Computed values

Formula, Space group, System, Functional, Result
tetragonal ZnBe₃O₄, I4̄2m, at 300 K, r²SCAN, 50% thermal conductivity accumulation frequency at 100 nm grain size 182 1/cm; 90% thermal conductivity accumulation frequency at 100 nm grain size 492 1/cm
monoclinic VOF₃, P2₁/c, at 300 K, r2SCAN+rVV10, 50% thermal conductivity accumulation frequency at 100 nm grain size 72 1/cm; 90% thermal conductivity accumulation frequency at 100 nm grain size 255 1/cm
tetragonal Ra₃TiS₅, I4/mcm, at 300 K, r2SCAN+rVV10, 50% thermal conductivity accumulation frequency at 100 nm grain size 35 1/cm; 90% thermal conductivity accumulation frequency at 100 nm grain size 168 1/cm
orthorhombic CrThS₃, Pnma, at 300 K, r²SCAN, 50% thermal conductivity accumulation frequency at 100 nm grain size 48 1/cm; 90% thermal conductivity accumulation frequency at 100 nm grain size 236 1/cm
cubic Pb₂NdAl₃O₈, Pn3̄m, at 300 K, r²SCAN, 50% thermal conductivity accumulation frequency at 100 nm grain size 93 1/cm; 90% thermal conductivity accumulation frequency at 100 nm grain size 508 1/cm
melilite-type Sm₂Be₂GeO₇, -, at 600 K, r²SCAN, 50% thermal conductivity accumulation frequency at 100 nm grain size 70 1/cm; 90% thermal conductivity accumulation frequency at 100 nm grain size 313 1/cm
Ba4Te3Se, Cmmm, at 600 K, r2SCAN+rVV10, 50% thermal conductivity accumulation frequency at 100 nm grain size 47 1/cm; 90% thermal conductivity accumulation frequency at 100 nm grain size 82 1/cm
tetragonal NaTbO₂, I4₁/amd, at 600 K, r²SCAN, 50% thermal conductivity accumulation frequency at 100 nm grain size 84 1/cm; 90% thermal conductivity accumulation frequency at 100 nm grain size 326 1/cm
orthorhombic Sr₂Mn₂O₅, Pbam, at 600 K, r2SCAN+U, 50% thermal conductivity accumulation frequency at 100 nm grain size 93 1/cm; 90% thermal conductivity accumulation frequency at 100 nm grain size 310 1/cm
tetragonal DyAsO₄, I4₁/amd, at 300 K, r²SCAN, 50% thermal conductivity accumulation frequency at 100 nm grain size 82 1/cm; 90% thermal conductivity accumulation frequency at 100 nm grain size 204 1/cm
monoclinic CeHo₃S₆, P2₁/m, at 600 K, r²SCAN, 50% thermal conductivity accumulation frequency at 100 nm grain size 52 1/cm; 90% thermal conductivity accumulation frequency at 100 nm grain size 109 1/cm
MgTiIrGa, F-43m, at 300 K, r²SCAN, 50% thermal conductivity accumulation frequency at 100 nm grain size 81 1/cm; 90% thermal conductivity accumulation frequency at 100 nm grain size 166 1/cm
FePdPt2O6, Cmmm, at 300 K, r2SCAN+U, 50% thermal conductivity accumulation frequency at 100 nm grain size 116 1/cm; 90% thermal conductivity accumulation frequency at 100 nm grain size 254 1/cm
orthorhombic SrV₂O₅, Pmmn, at 600 K, r2SCAN+U, 50% thermal conductivity accumulation frequency at 100 nm grain size 89 1/cm; 90% thermal conductivity accumulation frequency at 100 nm grain size 539 1/cm
La2FeAlO6, R-3, at 600 K, r2SCAN+U, 50% thermal conductivity accumulation frequency at 100 nm grain size 133 1/cm; 90% thermal conductivity accumulation frequency at 100 nm grain size 482 1/cm
monoclinic CaH₂P₂O₇, C2/c, at 600 K, r²SCAN, 50% thermal conductivity accumulation frequency at 100 nm grain size 58 1/cm